DFT results

At the r²SCAN+U+rVV10 level, KPuVCl6 (P-31c) shows a total magnetic moment of 8.00 μB per formula unit.